DFT results

orthorhombic HfV4Zr (space group F222, No. 22) by DFT (r2SCAN) → net magnetization 0.00 μB per atom
hexagonal Mn2NaTe3 (space group P63/mmc, No. 194) by DFT (r2SCAN) → K_0 40 GPa
monoclinic GaO8V3 (space group Cm, No. 8) by r²SCAN+U → K_0 149 GPa
rhombohedral Au (space group R-3m, No. 166) by DFT (r2SCAN) → Au 5d partial density of states at the Fermi level per eV per Au atom 0.085
monoclinic BaO8TeV2 (space group C2/m, No. 12) by DFT (r2SCAN) → magnitude of e²qQ/h at the V site 2.30 MHz, highest pure quadrupole resonance frequency of vanadium 0.460 MHz, Te-site V_zz 3.16 ×10²¹ V/m², asymmetry parameter η of the Te EFG tensor 0.21
SrTcO3 (space group Imma) by DFT (r2SCAN) → energy above the hull (EAH) 0.0 meV per atom, cohesive energy 5.74 eV/atom, mass density 6.27 g/cm^3
rocksaline MgMoN2 by HSE06 with spin–orbit coupling → S_undoped(900 K) with DOS scattering 593 μV/K
monoclinic C3H9ClPb (space group P21/m, No. 11), under 4 GPa pressure by r²SCAN+D3(BJ) → volume per atom 9.1 Å3/atom
triclinic O9P2Ti2 (space group P-1, No. 2), Nb on the Ti site (Nb_Ti), lattice site 2i, frac. coords [0.28, 0.77, 0.15] by r²SCAN with HSE06 band edges (remark: further charges may be stable) → zero-phonon line (ZPL) for hole capture at q = 0 3.91 eV, E_rel (h⁺ capture at q = 0) 0.63 eV, average phonon energy ⟨ħω⟩ for hole trapping at a defect of charge 0 110 meV, lower bound on the HR factor for hole capture at charge 0 5.8, ΔE_b (classical, nonradiative hole capture, q = 0) 4.23 eV, photoluminescence peak energy for radiative recombination of a valence-band hole with the defect in charge state 0 3.28 eV
LiZrIrPb (space group F-43m) by DFT (r2SCAN) → energy above the hull (EAH) 42 meV per atom, cohesive energy 4.91 eV/atom, mass density 11.79 g/cm^3, spin-orbit-corrected formation energy per atom -0.591 eV/atom
rhombohedral BCsF2O3Zn2 (space group R32, No. 155) by DFT (r2SCAN) → O-site V_zz -5.89 ×10²¹ V/m², asymmetry parameter η of the O EFG tensor 0.98, magnitude of e²qQ/h at the O site 3.65 MHz, highest pure quadrupole resonance frequency of oxygen 0.968 MHz, F-site V_zz 7.98 ×10²¹ V/m², asymmetry parameter η of the F EFG tensor 0.00
Pnma Co2Si(001) on P-3m1 HfS2(0001) by r²SCAN+rVV10 with HSE06 band edges (remark: this method failed a lab check: a barrier's change between two metals on one substrate) → Schottky barrier Φ_n 0.24 eV, Schottky barrier Φ_p 1.61 eV